r2SCAN+rVV10 gives spinel MgTe4Y2 a total magnetic moment per atom of 0.00 μB per atom. r2SCAN+rVV10 with independent particles and HSE06's gap, where absorption reaches 1 per μm predicts that monoclinic caesium dibromochloride (P2/m, no. 10) (gap: HSE06, wavelength: 589, thickness: 500) (remark: by direct transitions alone, 0.22 eV above the indirect gap) has an E(α = 1 μm⁻¹) of 3.32 eV. As measured, MgWO4 (P2/c) has a density of 6.89 g/cm³. r2SCAN+rVV10 predicts that wolframite-type magnesium wolframate has a density of 6.96 g/cm3, an energy relative to the most stable decomposition products of -110 meV per atom and a cohesive energy per atom of 6.30 eV/atom. PBE+D3 gives zincblende aluminum monophosphide (F-43m, no. 216) (+1% (001) biaxial strain) a hole effective mass (harmonic mean over directions) of 0.349 m_e, a strain energy of 1.586 meV per atom and a mean in-plane stress σ∥ (positive = tensile) of 1.228 GPa. hybrid DFT (HSE06) gives SbAsO4 (P21/m) a calculated min. direct gap of 4.93 eV. MACE-MPA-0 (machine-learned potential) predicts that hexagonal tantalum diboride (remark: without LO-TO splitting) has a highest Γ-point phonon frequency of 740 cm^-1. DFT (PBEsol) gives hexagonal MoN3Tc4 (P-6m2, no. 187) a ΔHf of -0.27 eV/atom. DFT (r2SCAN) predicts that tetragonal Ge2LaPd2(100) (I4/mmm, no. 139) (film 8.7 angstroms in thickness) has a workfunction of 4.01 eV. PBEsol against the same mixture gives Ca2NF (I41/amd) (compare: mixture) an E(compound) − E(competing-phase mixture) in PBEsol of -67 meV per atom. r2SCAN+rVV10 predicts that tetragonal Al2NaTe4Tl (I422, no. 97) has a cell volume per atom of 29.9 Å3/atom. DFT (r2SCAN) gives orthorhombic CoNi2Si6(100) (Immm, no. 71) (film 5.7 angstroms in thickness) (remark: doubtful) an electronic DOS in a window of about ±0.2 eV centered on the Fermi energy of 0.452 states/eV per atom. DFT (r2SCAN) predicts that hexagonal Ba3Cl3F6In (P6_3/m, no. 176) has a density of 4.69 g/cm3, an energy relative to the most stable decomposition products of -14 meV per atom and a cohesive energy per atom of 4.77 eV/atom.